Simulation summary

Calculations on MnCo6Ni5 in P3m1 with PET-OMat-S (machine-learned potential) yield a cell volume V of 129.4 Å³ and a number of atoms in the cell of 12.
With PBEsol, we obtain for Zr₈Fe₃Ni in P422, #89 a conventional cell volume of 215.9 Å³, a number of formula units Z of 1 and a volume per atom of 17.99 Å³.
With PET-OMat-S (machine-learned potential), we obtain for Nb₅CoZn₄ in P4/mmm, #123 a cell volume of 158.9 Å³, a number of formula units Z of 1 and a volume per atom of 15.89 Å³.
With HSE06, we obtain for Zn₃CdAs₈ in P3̄m1, #164 a unit cell volume of 240.8 Å³, a number of formula units Z of 1 and a volume per atom of 20.07 Å³.
With r2SCAN, we obtain for InGa₄N₄Sb in R3m, #160 a cell volume (hexagonal axes) of 449.5 Å³ and a number of formula units Z of 3.
With PBE, we obtain for Nb₃Co₃C in Fd3̄m, #227 a cell volume V (112 atoms) of 1462 Å³.
Calculations on Ca₂ZnNSb in P4/mmm, #123 with PET-MAD-S 1.6 (machine-learned potential) yield a unit cell volume (Z = 1) of 99.88 Å³.
With PET-OMat-S (machine-learned potential), we obtain for ZrWB₄ in Immm, #71 a unit cell volume (12 atoms) of 113.6 Å³.
Calculations on Ca₃InP₃ in Pnma, #62 with r2SCAN yield a cell volume V (Z = 4) of 675.6 Å³ and a volume per atom of 24.13 Å³.
With LAK, we obtain for Ru₂PtAl₄ in R3̄m, #166 a volume of the unit cell (hexagonal axes) of 317.5 Å³, a number of formula units Z of 3 and a volume per atom of 15.12 Å³.
Calculations on Al5P2Sb2As in P1 with vdW-DF-C09 yield a unit-cell volume of 246.6 Å³, a number of formula units Z of 1 and a volume per atom of 24.66 Å³.
With PET-OMat-S (machine-learned potential), we obtain for VZnCd₂ in P4/mmm, #123 a cell volume V (4 atoms) of 71.84 Å³ and a volume per atom of 17.96 Å³.
With r2SCAN, we obtain for Sr₂ZnPoO₆ in C2/m, #12 a volume of the unit cell of 268.0 Å³ and a number of atoms in the cell of 20.
With PBEsol, we obtain for ZrNbAs₂ in P6₃mc, #186 a conventional cell volume (Z = 2) of 150.0 Å³.
Calculations on Mg4IrAg2 in R-3m with r2SCAN yield a volume of the unit cell (hexagonal axes, 21 atoms) of 392.5 Å³.
Calculations on WAgGa in P4/nmm, #129 with r2SCAN+SOC yield a unit cell volume of 96.79 Å³ and a number of formula units Z of 2.